With r²SCAN, we obtain for Sr8In2Ge (space group C2/m) a m(In) of -0.05 μB and a m(Ge) of -0.10 μB.
With r²SCAN, we obtain for monoclinic La₂CuPdO₆ (space group P2₁/c, No. 14) a m(Cu) of 0.67 μB and a m(Pd) of -0.08 μB.